Within r2SCAN+U, GdCoTeO₆ (#163) is found to have an energy above hull (E_hull) of 0.0 meV atom⁻¹, a crystal density of 6.69 g cm⁻³ and a SOC-corrected formation energy of -2.034 eV per atom. Within r2SCAN+rVV10, La₂EuGe₂S₈ (#9) is found to have an energy above hull (E_hull) of 0.0 meV atom⁻¹, an energy of cohesion of 4.94 eV per atom and a crystal density of 4.32 g cm⁻³. KTlGa2I4 (P2/m) was studied in r2SCAN+rVV10, where its energy above hull (E_hull) equals 108 meV atom⁻¹, its energy of cohesion equals 2.62 eV per atom, its crystal density equals 4.80 g cm⁻³ and its SOC-corrected formation energy equals -0.691 eV per atom. Within DFT (r2SCAN), ZnCN₂ (#122) is found to have an energy above hull (E_hull) of 0.0 meV atom⁻¹, an energy of cohesion of 4.81 eV per atom and a crystal density of 3.35 g cm⁻³.